{"formula": "Zn₃TeS₂", "sg": "No. 9", "xc": "G0W0 with spin-orbit coupling", "calculated band-gap energy [eV]": 2.8}